Calculated properties

crystal & symmetry & method & result \\
\hline
Y-Rh-In compound Y$_{3}$Rh$_{4}$In$_{7}$ & C2/m & r²SCAN & Y-4d N(E$_{F}$) per eV per Y atom 0.57; Rh-4d N(E$_{F}$) per eV per Rh atom 0.51; In-5s N(E$_{F}$) per eV per In atom 0.043; In-5p N(E$_{F}$) per eV per In atom 0.35 \\
La2Fe2Si2N & C2/m & r²SCAN & La-5d N(E$_{F}$) per eV per La atom 0.41; La-4f N(E$_{F}$) per eV per La atom 0.064; Fe-3d N(E$_{F}$) per eV per Fe atom 0.55; Si-3p N(E$_{F}$) per eV per Si atom 0.17; N-2p N(E$_{F}$) per eV per N atom 0.076 \\